DFT results

Within GGA-PBEsol, MgPd2Ca2 [Immm] is found to have a volume of the conventional unit cell (Z = 2) of 220.5 Å³.
Within r²SCAN-L, Al4LuY3 [Im-3m] is found to have a unit-cell volume (Z = 2) of 361.1 Å³.